DFT results

At the r²SCAN+rVV10 level, SSeSi in I4_122 shows a magnetic moment of 0.00 μB per atom.
At the r²SCAN level, Al3Pd5 in Pbam shows a magnetic moment of 0.00 μB per atom.
According to r²SCAN, Li4Sb2Sr in R-3m has a magnetic moment of 0.00 μB per atom.
According to PBE, NiSi2Sr in Cmcm has a magnetic moment of 0.00 μB per atom.
At the LDA level, Co4Cu5Ni3 in Pmm2 shows a magnetic moment of 0.66 μB per atom.
At the r²SCAN level, F3MnNa in Imma shows a magnetic moment of 0.00 μB per atom.
According to r²SCAN+D4, Cl4NV in P-1 has a magnetic moment of 0.00 μB per atom.
At the r²SCAN+rVV10 level, BF7Sn2 in Cc shows a magnetic moment of 0.00 μB per atom.
According to r²SCAN, BaLa2Mo2O3N4 in I4/mmm has a magnetic moment of 0.00 μB per atom.
At the r²SCAN+rVV10 level, Cs3Tl5 in P4/mmm shows a magnetic moment of 0.00 μB per atom.
At the r²SCAN+rVV10 level, Cl2La2S in R-3m shows a magnetic moment of 0.00 μB per atom.
At the r²SCAN+rVV10 level, FeIY in P6_3/mmc (remark: the magnetic order is undecided) shows a magnetic moment of 0.40 μB per atom.
According to r²SCAN, MoO3Tl in Fd-3m has a magnetic moment of 0.18 μB per atom.
According to r²SCAN, Pt2Tc in I4/mmm has a magnetic moment of 0.00 μB per atom.
According to r²SCAN+rVV10, As12P2Sr3 in P2_1/c has a magnetic moment of 0.00 μB per atom.
According to r²SCAN, W5SiB2 in I4/mcm has a magnetic moment of 0.00 μB per atom.